Calculated properties

PBE predicts that Fe2NiAu3 (Fd-3m) has a unit cell volume of 1434 Å³ and a number of formula units Z of 16.

AM05 gives Hg2STe (R3m) a unit cell volume (hexagonal axes) of 365.5 Å³ and a number of formula units Z of 3.

r²SCAN+D4 predicts that Ga3AlPAs3 (P3m1) has a unit cell volume (8 atoms) of 175.1 Å³.

HSE06 predicts that Ga2GeTe4 (C2/m) (remark: doubtful: this method may have relaxed the cell to another structure than the given one) has a unit cell volume (14 atoms) of 440.4 Å³.

PET-OMAD-S (machine-learned potential) predicts that PdCo3GeSi3 (R3) has a unit cell volume (hexagonal axes, Z = 3) of 280.2 Å³.

HSE06 predicts that HgZn4S2Se3 (R3m) has a unit cell volume (hexagonal axes) of 690.7 Å³, a number of formula units Z of 3 and a volume per atom of 23.02 Å³.

MACE-MPA-0 (machine-learned potential) gives dicopper oxide (Cu2O) (Pn-3m) a unit cell volume of 79.05 Å³ and a number of atoms in the cell of 6.

PBEsol predicts that wurtzite mercuric selenide (P63mc) (remark: doubtful: two programs disagree under PBEsol) has a unit cell volume (Z = 2) of 116.2 Å³.

LDA gives HgSnSe (Cmme) a unit cell volume of 297.9 Å³ and a number of formula units Z of 4.

PET-MAD-S 1.6 (machine-learned potential) gives PdHgP4 (Pc) a unit cell volume (Z = 2) of 221.7 Å³ and a volume per atom of 18.47 Å³.

r²SCAN+D4 predicts that LiOH·4H2O (P1) has a unit cell volume (15 atoms) of 100.8 Å³.

r²SCAN gives LuGaO (Cmcm) a unit cell volume of 205.7 Å³ and a number of formula units Z of 4.